Simulation summary

Formula; Symmetry; Case; Method; Static dielectric constant
BaSr2Tl3S3Cl3; Cm; +2% biaxial strain in the (001) plane, other dimensions held; r2SCAN; 10.5
SmBi2O4Br; P4/mmm, no. 123; -; r2SCAN; 26.4
CuAlSnS4; Imma; -; r2SCAN; 12.7
Rb2Zr3OF12; R-3m, no. 166; -; r2SCAN; 10.0